DFT results

- monoclinic lanthanum cerium praseodymium nitride LaCePr2N4 [P2/m, no. 10]: r²SCAN ΔEf -1.56 eV per atom
- orthorhombic CuAlSTe [Ama2, no. 40]: GGA-PBEsol (remark: doubtful: it relaxed to a cell whose proportions differ from the given one's by over 8%) ΔEf -0.47 eV per atom
- orthorhombic cesium phosphide Cs2P3 [Fddd, no. 70]: r2SCAN+rVV10 ΔEf -0.62 eV per atom
- monoclinic cesium barium plutonium oxide Cs3Ba2PuO6 [C2/m, no. 12]: r²SCAN ΔEf -2.47 eV per atom
- orthorhombic intermetallic LaRuAl4 [Pmma, no. 51]: r²SCAN ΔEf -0.62 eV per atom
- hexagonal lutetium tantalum phosphide LuTaP2 [P6_3/mmc, no. 194]: GGA-PBEsol ΔEf -1.17 eV per atom
- trigonal intermetallic Ni5Al6 [P-3m1, no. 164]: r²SCAN ΔEf -0.64 eV per atom
- monoclinic Li2ThBr2I4 [C2/m, no. 12]: GGA-PBEsol ΔEf -1.50 eV per atom
- monoclinic rubidium strontium neptunium oxide Rb2SrNpO4 [P2/m, no. 10]: r2SCAN+U ΔEf -2.70 eV per atom
- L12 ThRh3: HSE06+D3 ΔEf -0.94 eV per atom; vs experiment: formation enthalpy = -321.7 kJ/mol (cubic, 298 K)
- rhombohedral Rb2PbSe2O8 [R-3m, no. 166]: r²SCAN ΔEf -1.36 eV per atom
- C7H14ClN10O6Sm [P-1]: r2SCAN+rVV10 ΔEf -0.58 eV per atom
- LiCe2HfS5 [Cmc21]: r²SCAN ΔEf -2.07 eV per atom
- rhombohedral C20H24 [R-3, no. 148]: r2SCAN+rVV10 ΔEf -0.06 eV per atom
- orthorhombic intermetallic Ta14WSn [Cmmm, no. 65]: r²SCAN ΔEf -0.01 eV per atom
- RbUPuO6 [C2/m]: r²SCAN ΔEf -2.99 eV per atom